We ran DFT-r2SCAN on KSrNb2O6 (P4/mmm) and found that its energy above the convex hull of competing phases is -19 meV atom⁻¹ and its Fermi-level density of states is 0.19 per eV per atom. When InCoY2 (P4/mmm) is calculated with DFT-r2SCAN, the interband contribution to ε_2 at 0.5 eV is 19, the interband contribution to ε_2 at 0.75 eV is 18, the interband contribution to ε_2 at 1 eV is 21, the interband contribution to ε_2 at 1.25 eV is 18, the interband contribution to ε_2 at 1.5 eV is 15 and the interband contribution to ε_2 at 2 eV is 15. When Al3CuAs2Se2 (P-4m2) is calculated with DFT-r2SCAN, the slope of the CB edge energy vs. temperature at T = 300 K in a fixed cell is -0.21 meV/K, the fixed-lattice zero-point renormalisation of the conduction band edge is -41 meV and the phonon-induced CBM shift at T = 300 K in a fixed cell is -84 meV. When Ir3Co (P-6m2) is calculated with PBEsol+SOC, the net magnetic moment μ is 0.48 μB/atom. We ran DFT-r2SCAN on NiCo2Hf (P4/mmm) and found that its resistivity × MFP, worst axis is 15.2 ×10⁻¹⁶ Ω m² and its transport spin polarisation is -34 %. When Cu5Mg13Y5 (Cmcm) is calculated with DFT-r2SCAN, the shear modulus is 24.5 GPa, the modulus of elasticity in tension is 63.6 GPa, the ν is 0.30, the volumetric mass density is 3.57 g/cc, the inverse volume compressibility is 52.3 GPa and the universal anisotropy factor A_U is 4.4. When Sn3InRh2Ca2 (Cm) is calculated with DFT-r2SCAN, the computed fundamental gap including spin–orbit effects is 0.00 eV. When Zr2Tm (P6/mmm) is calculated with DFT-r2SCAN, the cell volume per atom is 24.9 Å³/atom. When InAu2Sr (R-3m) is calculated with DFT-r2SCAN, the Bader volume averaged over Sr sites is 19.6 Å³, the Bader volume averaged over Au sites is 29.6 Å³ and the Bader volume averaged over In sites is 22.6 Å³. When TeSe3O (P1) is calculated with DFT-PBEsol, the K_0 is 16 GPa. We ran DFT-r2SCAN on GaIrFe2 (F-43m) and found that its shear modulus is 49 GPa. Experiment gives unstrained ZnS (2H, P63mc) a band gap of 3.91 eV (2 K, gap at Gamma). We ran M06-SX on wurtzite ZnS (P63mc) (+2.4% uniaxial strain along [11-20], other dimensions held) and found that its computed band-gap energy is 3.44 eV. We ran r2SCAN+SOC on Ag3Cr (Pm-3m) and found that its net magnetic moment μ is 1.16 μB/atom. We ran MACE-MPA-0+D3(BJ) (machine-learned potential) on AsSeI (P21/m) and found that its lowest optical phonon frequency at Γ (imaginary shown as negative) is 65.11 1/cm. We ran DFT-r2SCAN on Y6Co2Sb (Immm) and found that its D(E_F) with spin-orbit interaction is 0.55 per eV per atom. When Nb12VTaZr2 (Imm2) is calculated with DFT-HSE06 (remark: doubtful: it includes the strain energy of another functional's geometry), the mixing energy relative to ZrTaNb6 and ZrVNb6 in the Amm2 structure is -1.446 meV atom⁻¹.